First-principles data

Crystal & Symmetry & Theory & Remark & Result \\
\hline
monoclinic Pt$_{10}$FeNi & P2/m, #10 & r²SCAN+rVV10 & not the ground state & density of states N(E) averaged over approximately E$_F$ ± 0.4 eV 0.817 states/eV per atom; DOS spin polarization near E$_F$ -16.29 %; maximum site-projected spin moment 3.587 Bohr magnetons \\
alpha-Ta$_2$C & P-3m1, #164 & rev-vdW-DF2 & - & density of states N(E) averaged over approximately E$_F$ ± 0.4 eV 0.277 states/eV per atom; isotropic shear modulus μ (Hill approximation) 146.9 GPa; Hill-averaged Young's modulus 371.9 GPa; elastic stiffness constant C$_{11}$ 481.5 GPa; elastic stiffness constant C$_{12}$ 164.4 GPa; elastic stiffness constant C$_{13}$ 145.3 GPa \\
hexagonal NbVIr$_6$ & P-6m2, #187 & LDA & - & density of states N(E) averaged over approximately E$_F$ ± 0.4 eV 0.478 states/eV per atom \\
orthorhombic ordered W$_{0.5}$Mo$_{0.5}$Si$_{0.5}$Ge$_{1.5}$ & Amm2, #38 & revTPSS & - & density of states N(E) averaged over approximately E$_F$ ± 0.4 eV 0.208 states/eV per atom \\